At the LAK level, diamond-cubic Ge (Fd-3m) shows a unit-cell volume of 194.3 Å³ and a number of atoms in the cell of 8.